According to PET-MAD-S 1.6 (machine-learned potential), trigonal MgCd3STe3 (P3m1) has a volume of the unit cell of 255.7 Å³ and a number of formula units Z of 1. At the r²SCAN+D3(BJ)-ATM level, Ca4InGa5Si2 (Imm2) shows a volume of the unit cell of 545.8 Å³ and a number of atoms in the cell of 24. According to r²SCAN+rVV10, tetragonal CsKCaCl4 (I4mm) has a volume of the unit cell (14 atoms) of 462.8 Å³. At the B3LYP level, trigonal PbTi2O6 (P-31m) shows a volume of the unit cell of 104.6 Å³ and a number of atoms in the cell of 9. At the vdW-DF3-opt2 level, monoclinic TaSeS2 (P21/m) shows a volume of the unit cell of 151.9 Å³ and a number of formula units Z of 2. According to r²SCAN+rVV10, orthorhombic Li2SiO3 (Cmc21) has a volume of the unit cell (Z = 4) of 231.4 Å³ and a volume per atom of 9.640 Å³. According to DFT (PBE), triclinic Cs3Ag2Cd3F12 (P1) has a volume of the unit cell (Z = 1) of 376.6 Å³ and a volume per atom of 18.83 Å³. According to optPBE-vdW, BaAs (P63/mmc) has a volume of the unit cell (4 atoms) of 145.0 Å³. According to SCAN, hexagonal TaP (P-6m2) has a volume of the unit cell (Z = 1) of 31.11 Å³. At the DFT (r2SCAN) level, monoclinic BaRuO4 (P21/c) shows a volume of the unit cell of 413.8 Å³, a number of atoms in the cell of 24 and a volume per atom of 17.24 Å³. At the hybrid DFT (HSE06) level, monoclinic Sc5Ga3N8 (P2/m) shows a volume of the unit cell of 170.4 Å³, a number of formula units Z of 1 and a volume per atom of 10.65 Å³. According to DFT (r2SCAN), orthorhombic RbGa3Ge3Te2 (Amm2) has a volume of the unit cell (18 atoms) of 506.2 Å³. According to DFT (r2SCAN), tetragonal Ta9B8 (I-4m2) has a volume of the unit cell of 396.1 Å³, a number of atoms in the cell of 34 and a volume per atom of 11.65 Å³. At the r²SCAN+rVV10 level, monoclinic Rb2CeAg2S4 (C2/m) shows a volume of the unit cell of 455.8 Å³, a number of atoms in the cell of 18 and a volume per atom of 25.32 Å³. At the DFT (PBEsol) level, orthorhombic KBiHf2O6 (Amm2) shows a volume of the unit cell (Z = 2) of 278.4 Å³ and a volume per atom of 13.92 Å³. According to DFT (r2SCAN), La3SnC (Pm-3m) has a volume of the unit cell of 142.3 Å³, a number of formula units Z of 1 and a volume per atom of 28.47 Å³.